crystal; space group; theory; result
Co2LaSiN; Cmcm, No. 63; MACE-MPA-0 (machine-learned potential); energy of formation -0.78 eV/atom
Cs3As2Cl9; P-3m1, No. 164; r²SCAN+rVV10; volume 29.5 Å³/atom
yavapaiite-type BaGeP2O8; -; DD-r²SCANH with spin-orbit coupling; calculated band gap 8.84 eV
kesterite ZnCu2GeTe4; -; r²SCAN+rVV10; bulk modulus 57 GPa